Simulation summary

C2TaU (P63/mmc) | r2SCAN meta-GGA | unit cell volume: 103.0 Å³ | number of atoms in the cell: 8
InN3Sc2 (P-3m1) | MS2 | unit cell volume (6 atoms): 71.03 Å³
SrBr2 (P42/mnm) | r2SCAN meta-GGA | unit cell volume (Z = 2): 235.9 Å³
AlGaMgSe4 (I-4) | r2SCAN meta-GGA | unit cell volume (Z = 2): 358.7 Å³
FrRb3Te2 (P-4m2) | HSE03 | unit cell volume (Z = 1): 331.2 Å³
CuPt-ordered GaInSb2 | DFT-LDA | unit cell volume (hexagonal axes): 367.2 Å³ | number of formula units Z: 3 | volume per atom: 30.60 Å³
Br2Na4O (I4/mmm) | DFT-LDA | unit cell volume (Z = 2): 280.3 Å³
BiLi2O6Sb (P4/m) | r2SCAN meta-GGA | unit cell volume: 119.3 Å³ | number of atoms in the cell: 10
Rb3Se5 (P1) | r2SCAN meta-GGA | unit cell volume: 584.6 Å³ | number of atoms in the cell: 16
Nb2PSe2 (R3m) | r2SCAN meta-GGA | unit cell volume (hexagonal axes, 15 atoms): 301.4 Å³
Mo3S12W (Cm) | r2SCAN+rVV10 | unit cell volume: 768.6 Å³ | number of formula units Z: 2
La2NiSi3 (P-62m) | r2SCAN meta-GGA | unit cell volume (Z = 3): 370.7 Å³
AsNdSe (P21/m) | r2SCAN+rVV10 | unit cell volume (12 atoms): 291.8 Å³ | volume per atom: 24.32 Å³
Co2Ir (Immm) | r2SCAN meta-GGA | unit cell volume (Z = 2): 74.28 Å³ | volume per atom: 12.38 Å³
O6OsTi2 (Pbcn) | r2SCAN meta-GGA | unit cell volume: 375.8 Å³ | number of atoms in the cell: 36
Ni5Sc (Cmmm) | HSE06 hybrid DFT (remark: doubtful) | unit cell volume: 147.2 Å³ | number of atoms in the cell: 12
BiIn5Se (P6/mmm) | r2SCAN+rVV10 | unit cell volume (7 atoms): 194.9 Å³
SrBeP4O12 (C2) | HSE06 hybrid DFT | unit cell volume (Z = 2): 589.3 Å³
Sc2Zr4Ga3N3 (C2/c) | r2SCAN meta-GGA | unit cell volume (Z = 4): 769.4 Å³
Pb5SeTe4 (C2/m) | GFN1-xTB (tight binding) | unit cell volume (20 atoms): 583.2 Å³ | volume per atom: 29.16 Å³
Br4CdFe (C2/m) | rVV10 | unit cell volume (Z = 2): 329.7 Å³
SSeSn (R3m) | r2SCAN meta-GGA | unit cell volume (hexagonal axes): 915.9 Å³ | number of formula units Z: 12 | volume per atom: 25.44 Å³
Al2GaInN4 (P3m1) | DFT (PBE) | unit cell volume: 97.63 Å³ | number of formula units Z: 1
CdHfO7Si2 (C2) | DFT (PBEsol) | unit cell volume (22 atoms): 270.6 Å³